First-principles data

crystal; space group; theory; result
Ag3 As2; P-3m1; r²SCAN+rVV10; unit-cell volume (5 atoms) 98.15 Å³
O2 S1 Sb1 Zr4; P-6m2; DFT (r2SCAN); unit-cell volume (8 atoms) 129.9 Å³
S7 Sn4 Te1; P3m1; HSE06+D3; "unit-cell volume 298.5 Å³; number of atoms in the cell 12; volume per atom 24.87 Å³"
Nb2 S3 Se1; Pm; HSE06+D3(BJ); "unit-cell volume 112.2 Å³; number of formula units Z 1"
CsLiCdS2; I-4m2; DFT (r2SCAN); unit-cell volume (Z = 2) 259.9 Å³
RbAlO2; Fd-3m; DFT (PBEsol); "unit-cell volume 520.5 Å³; number of formula units Z 8"
Mg3Y2Lu2Co2; P2/m; PET-OMat-S (machine-learned potential); unit-cell volume (9 atoms) 210.1 Å³
Co2 Ni3 Pt2; C2/m; EAM (force field); "unit-cell volume 168.5 Å³; number of atoms in the cell 14; volume per atom 12.04 Å³"
Ca1 Cu1 Ge1; P63/mmc; DFT (PBEsol); unit-cell volume (Z = 2) 116.8 Å³
NbMoWReSe8; Pmm2; DFT-LDA; unit-cell volume (12 atoms) 230.9 Å³
hexagonal FeGe; -; CHGNet 0.3.0 (machine-learned potential); "unit-cell volume 86.46 Å³; number of atoms in the cell 6"
Al1 B1 In2 N4; I-4; DFT (PBEsol); unit-cell volume (Z = 2) 177.6 Å³